First-principles data

| compound | space group | method | remark | result |
|---|---|---|---|---|
| CoC4N2H4I2 | #65 | rVV10 | - | unit cell volume (26 atoms) 360.0 Å³ |
| BaAg2SiTe2Se2 | C2 | r2SCAN+rVV10 | - | unit cell volume 454.7 Å³; number of atoms in the cell 16 |
| Ac7B2N9 | #143 | r2SCAN | - | unit-cell volume (Z = 1) 324.0 Å³ |
| LiCa3MgB3N6 | #166 | r2SCAN | - | volume of the unit cell (hexagonal axes) 503.4 Å³; number of atoms in the cell 42 |
| Rb3Cr4O12 | #146 | r2SCAN+rVV10 | - | unit cell volume (hexagonal axes) 904.0 Å³; number of formula units Z 3 |
| Co2NiSn2S2 | #12 | PBEsol | - | unit cell volume (14 atoms) 212.6 Å³ |
| perovskite terbium scandate | - | HSE06+D3 | - | conventional cell volume (Z = 4) 239.4 Å³ |
| VSi | #198 | PET-OMat-S (machine-learned potential) | - | unit-cell volume (Z = 4) 107.2 Å³ |
| Sn2SbTaO6 | #87 | LDA | - | volume of the unit cell 277.0 Å³; number of formula units Z 2 |
| WMoIrPt | #47 | LDA | - | conventional cell volume (Z = 1) 58.39 Å³ |
| CaMgIn2 | #62 | r2SCAN | - | cell volume 415.8 Å³; number of atoms in the cell 16 |
| HgZnS2 | P3m1 | PET-MAD-S 1.6+D3(BJ) (machine-learned potential) | - | cell volume V 89.09 Å³; number of atoms in the cell 4; volume per atom 22.27 Å³ |
| CuSe2 | Pnnm | PBE | - | cell volume 120.2 Å³; number of formula units Z 2; volume per atom 20.03 Å³ |
| SnSi2S5O | #1 | MACE-MPA-0 (machine-learned potential) | - | conventional cell volume (Z = 1) 209.1 Å³ |
| Mg3Au2Ag2 | #166 | MACE-MPA-0 (machine-learned potential) | - | cell volume V (hexagonal axes) 383.4 Å³; number of formula units Z 3; volume per atom 18.26 Å³ |
| CsLi2P | #166 | r2SCAN | - | volume of the conventional unit cell (hexagonal axes) 305.6 Å³; number of formula units Z 3 |
| hexagonal vanadium disilicide | - | SevenNet-l3i5 (machine-learned potential) | - | conventional cell volume (9 atoms) 115.0 Å³ |
| NiGaO3 | #194 | HSEsol | - | unit cell volume (10 atoms) 96.95 Å³; volume per atom 9.695 Å³ |
| CsP2ON3 | #46 | r2SCAN | - | cell volume V 404.6 Å³; number of formula units Z 4 |
| SbFeO3 | #6 | PBEsol | not the ground state | unit cell volume 66.94 Å³; number of atoms in the cell 5 |
| elemental silver | #166 | PBEsol | - | volume of the conventional unit cell (hexagonal axes) 150.1 Å³; number of atoms in the cell 9; volume per atom 16.68 Å³ |
| alpha-titanium | - | r2SCAN | - | unit-cell volume (2 atoms) 34.61 Å³ |
| Ra2AlNbO6 | #225 | r2SCAN | - | volume of the unit cell 531.2 Å³; number of formula units Z 4 |
| β-rubidium oxalate | - | r2SCAN | - | conventional cell volume (Z = 2) 256.8 Å³; volume per atom 16.05 Å³ |
| MgAlSi | #129 | PBEsol | - | volume of the conventional unit cell (Z = 2) 107.0 Å³ |
| germania | #12 | r2SCAN | - | cell volume (Z = 24) 1549 Å³ |
| PbPtO4 | #109 | PBEsol | - | unit cell volume 297.5 Å³; number of atoms in the cell 24; volume per atom 12.40 Å³ |
| Al2GaAs3 | #44 | PBE | - | volume of the unit cell (12 atoms) 284.7 Å³ |
| InLaS2 | #166 | PBEsol | - | unit cell volume (hexagonal axes) 320.2 Å³; number of atoms in the cell 12; volume per atom 26.69 Å³ |
| Ag2NO3 | #121 | optB86b-vdW | - | cell volume V 364.6 Å³; number of atoms in the cell 24; volume per atom 15.19 Å³ |
| Ca3Bi3As2PSe3 | Cm | MACE-MPA-0 (machine-learned potential) | - | conventional cell volume (Z = 2) 656.1 Å³ |
| Ta5Ni | #12 | r2SCAN | - | cell volume V 202.3 Å³; number of atoms in the cell 12 |